Calculated properties

formula; space group; system; theory; remark; result; measured
CaY2Cu2; P4/mbm; -; DFT-r2SCAN; -; "imaginary part of the interband dielectric function at 3 eV 5.3; imaginary part of the interband dielectric function at 5 eV 5.6"; -
KRhS2; P-3m1; -; DFT-PBEsol; -; wavenumber of the lowest-lying optical phonon at the Brillouin zone centre (negative if imaginary) 102.5 cm-1; -
CdZnTe2; P-4m2; -; r²SCAN+rVV10; -; "energy above hull (E_hull) 12 meV atom⁻¹; cohesive energy 2.52 eV/atom; density 5.76 g/cm^3; energy of formation including the spin-orbit interaction -0.505 eV/atom"; -
RbCrCl3; P-1; -; r²SCAN+U+rVV10; -; cv at 298 K 0.485 kJ/(kg K); -
Sc6MgAg5; Immm; -; DFT-r2SCAN; -; "reflectance at 450 nm 41 %; reflectance at 550 nm 40 %; reflectance at 633 nm 44 %; reflectance at 650 nm 46 %"; -
SrCuSi; P-6m2; -; DFT-r2SCAN; -; "number of 3d electrons per copper atom in filled states 9.7; occupied Cu 3d band centre relative to EF -3.11 eV; number of 3p electrons per silicon atom in filled states 3.8; occupied Si 3p band centre relative to EF -1.82 eV"; -
BaMg3TiN4; Cm; C on N's site, site 2a at 0.62 0 0.37; r²SCAN with HSE06 band edges; -; "number of unpaired spins in charge state +1 2; number of unpaired spins in charge state 0 1; number of unpaired spins in charge state -1 0.00"; -
Ag2HgGeTe2S2; Fmm2; electrons as charge carriers; HSE06+SOC; -; "thermopower at 300 K for a doping level of 1e+18 cm⁻³ -231 μV K⁻¹; thermopower at 300 K for a doping level of 1e+19 cm⁻³ -79 μV K⁻¹; thermopower at 300 K for a doping level of 1e+20 cm⁻³ -43 μV K⁻¹"; -
titanium tantalum niobium barium oxide glass (Ti0.61Ta0.28Nb0.06Ba0.05O2.12); -; -; r²SCAN+rVV10; "a learned potential made the glass; this method failed its lab check; its conductivities tend to be low"; "thermal conductivity (Allen-Feldman, 300 K) 0.853 W/mK; thermal diffusivity coefficient at 300 K 0.356 mm²/s"; -
FeCoAl2; I4/mmm; -; DFT-r2SCAN; -; "color coordinate L* 76; a* value 2; b* value 8; CIE 1976 a,b chroma 8"; -
Ti2PdAl3; P63/mmc; -; DFT-r2SCAN; -; "hyperbolic bandwidth 0.00 eV; mean ε2 over 800–2500 nm (interband only, no Drude term) 39"; -
Hf2TiS5Se; -; freestanding sheet; DFT-PBEsol; -; "calculated max. energy gap near EF 0.363 eV; calculated highest occupied to lowest unoccupied eigenvalue gap 0.363 eV"; -
Mg14ZrSn; P-6m2; -; DFT-r2SCAN; -; "wavelength of the dip in reflectivity 550 nm; reflectivity at the dip 74 %"; -
amorphous Ba0.5Si0.5O1.29N0.14 on GaN; -; -; r²SCAN with hybrid band edges; a learned potential made the glass; valence band offset ΔEv (positive if lower in Ba0.5Si0.5O1.29N0.14) 0.36 eV; -
SrYAgSe2S; Cmcm; -; r²SCAN+SOC; -; electrical conductivity per relaxation time σ/τ of the undoped material at 900 K 7.3e-05 ×10¹⁸ per Ω m s; -
SrRh3Si2; P6/mmm; -; DFT-r2SCAN; -; "bare Drude plasma energy 5.09 eV; lowest principal unscreened plasma frequency 2.90 eV; lowest plasmon energy ħω_pl 17.48 eV; plasmonic figure of merit −ε′/ε″ at 633 nm 0.26; solar energy absorption of an opaque layer 40 %; light transmittance τv of a 10 nm layer 30 %"; -
CsS3; P-1; -; r²SCAN+rVV10; -; "number of 5p electrons per cesium atom in filled states 6.0; centroid of the occupied Cs 5p PDOS (E_VBM = 0) -8.09 eV; number of 3p electrons per sulfur atom in filled states 4.3; centroid of the occupied S 3p PDOS (E_VBM = 0) -3.29 eV"; -
CuNbO3; C2/m; (110) surface, on: cation; DFT-r2SCAN; -; "E_ads(H2O) on a metal or metalloid ion -0.72 eV; E_ads(NH3) on a metal or metalloid ion -0.98 eV; ΔΔE_ads(H2O − NH3) at a metal/metalloid ion site 0.26 eV"; -
CaRu2Zn2C; P4/mmm; -; DFT-r2SCAN; -; "average atomic basin volume of calcium from Bader analysis 13.4 Å3; average atomic basin volume of ruthenium from Bader analysis 17.1 Å3; average atomic basin volume of zinc from Bader analysis 16.6 Å3; average atomic basin volume of carbon from Bader analysis 10.5 Å3"; -
CaTiWO6; P-31c; -; DFT-r2SCAN; -; "EFG Vzz (Ca) -0.60 ×10²¹ V/m²; η of the EFG at Ca 0.00; Ca quadrupolar coupling constant CQ (absolute value) 0.593 MHz; Ca NQR frequency ν_NQR (highest line) 0.127 MHz; EFG Vzz (Ti) 0.142 ×10²¹ V/m²; η of the EFG at Ti 0.00"; -
argutite (germania); -; -; DFT-r2SCAN; -; formation enthalpy -1.9 eV/atom; formation enthalpy -138.6 kcal/mol (tetragonal, 298 K)
TiMoSi4; P4/mmm; -; DFT-PBEsol; -; "density of states within about 0.2 eV of the Fermi energy 0.332 states/eV per atom; direction-averaged Drude plasma frequency 4.387 eV; unscreened plasma energy in the basal plane 4.786 eV; free-carrier plasma energy in the c direction 3.453 eV; directionally averaged resistivity–mean free path product 14.59 10⁻¹⁶ Ω m²; ab-plane ρ × λ 12.56 10⁻¹⁶ Ω m²"; -
Ba2GaIrO2; P4/nmm; -; DFT-r2SCAN; -; "density 7.84 g/cm^3; energy relative to the most stable decomposition products 51 meV atom⁻¹; cohesive energy 5.22 eV/atom; density of states at the Fermi energy 0.16 per eV per atom"; -
corundum (aluminum oxide); -; complex formed by interstitial Cu and a N atom occupying an O lattice site (Cu_{i}–N_{O}); DFT-r2SCAN; the host may rearrange around N_O–Cu_i(-2); transition level (0/−2) above Ev 6.79 eV; -
Mg2NiIr5B2; P4/mbm; migration of the B vacancy, path: the easiest that leads in all three directions; r²SCAN on a learned potential's paths; -; migration barrier Em for 3D percolation 2.98 eV; -
SrBiGaO5; C2/c; -; GW (G₀W₀@r²SCAN); -; calculated energy gap 2.8 eV; -
CdHg2ZnTe4; R3m; -; DFT-PBEsol; -; calculated highest occupied to lowest unoccupied eigenvalue gap 0.000 eV; -
SrGe2O5; P-1; -; DFT-r2SCAN; -; "energy above hull (E_hull) 10 meV atom⁻¹; cohesive energy 5.22 eV/atom; density 5.43 g/cm^3"; -
K2Pu3Cl8; C2/m; -; r²SCAN+rVV10 shifted to the HSE06 gap; -; "refractive index at 589 nm at 3° to the c axis 1.30; refractive index at 589 nm for light polarized along b 1.26; index of refraction at 589 nm approximately perpendicular to the bc-plane 1.88"; -
GdCuS2; P21/c; -; DFT-r2SCAN; -; energy separation to the next valence band of the same spin 0.02 eV; -
KTmTe2; R-3m; -; r²SCAN+rVV10; -; "in-plane (ab) electron effective mass 0.40 m₀; electron effective mass along the c axis 0.74 m₀"; -
InSiS3; R-3; temperature: 300; Boltzmann equation in r²SCAN+rVV10; -; "average κL at 300 K (BTE, r2SCAN) 5.18 W/mK; vdW-corrected r2SCAN phonon thermal conductivity κph in the direction of poorest heat conduction at 300 K 2.22 W/mK; lattice thermal conductivity anisotropy ratio κ_max/κ_min at 300 K (BTE, r2SCAN) 3.01; average frequency-normalised phonon broadening at 300 K from r2SCAN including dispersion interactions 1.8 %; wave-like tunneling fraction of the lattice thermal conductivity at 300 K from the Boltzmann transport equation with r2SCAN 2.81 %"; -